Computed values

| Crystal | Space group | System | Theory | Remark | CBM effective mass [m_0] | measured |
|---|---|---|---|---|---|---|
| wurtzite BAs | P63mc | - | GGA-PBEsol | - | 0.31 | - |
| cubic carbon | Fd-3m | - | GGA-PBE | - | 0.42 | electron mass = 0.386 m_e (diamond, single crystal, conductivity, time-resolved cyclotron resonance) |
| rocksalt strontium selenide | Fm-3m | uniaxially strained by +0.75% along [001] | GGA-PBE | doubtful | 0.36 | - |
| rhombohedral boron subphosphide | R-3m | +1.2% (0001) biaxial strain | vdW-DF-C09 | - | 0.38 | - |
| SnSi3 | P-4m2 | +1.5% biaxial strain in the (001) plane, other dimensions held | GGA-PBEsol | doubtful: the gap is so narrow that the bands may be inverted | 0.25 | - |
| tetragonal PbTiO3 | P4mm | +2% biaxial strain in the (001) plane | r²SCAN | doubtful | 0.85 | - |
| rhombohedral calcium cyanamide | R-3m | - | GLLB-SC | - | 0.61 | - |
| orthorhombic RbLiTa2O6 | Pmm2 | uniaxially strained by +1% along [100] | GGA-PBEsol | - | 0.47 | - |
| tetragonal CdInGaTe4 | I-4 | - | r2SCAN+rVV10 | - | 0.13 | - |
| 3C-silicon carbide | - | under uniaxial strain of +2% in the [001] direction, other dimensions fixed | GGA-PBEsol | - | 0.29 | unstrained SiC (3C, F-43m): electron mass = 0.32 m_e (conductivity) |
| B3 beryllium sulfide | - | - | WC | - | 0.36 | - |
| trigonal CdZn2S3 | P3m1 | uniaxially strained by -1.2% along [1-100] | revPBE+D3(BJ) | - | 0.17 | - |
| Ba2MnCd3As4 | P21/m | - | r2SCAN+rVV10 | - | 0.96 | - |
| Cu2WSe4 | I-42m | - | r²SCAN | - | 2.11 | - |
| indium phosphide | - | P = 1.5 GPa | LDA | - | 0.05 | InP (F-43m) at ambient pressure: electron mass = 0.077 m_e (at Γ) |
| tetragonal InAl2PAs2 | I-4m2 | +1.5% (001) biaxial strain | r²SCAN | - | 0.15 | - |